Task: estimate the r²SCAN with spin–orbit coupling result for free carriers (electrons) in AsS2 (P21, no. 4).
Answer: Seebeck coefficient at 900 K and a carrier concentration of 1e+18 cm⁻³ -652 μV/K, Seebeck coefficient at 900 K and a carrier concentration of 1e+19 cm⁻³ -454 μV/K, Seebeck coefficient at 900 K and a carrier concentration of 1e+20 cm⁻³ -262 μV/K and Seebeck coefficient at 900 K and a carrier concentration of 1e+21 cm⁻³ -97 μV/K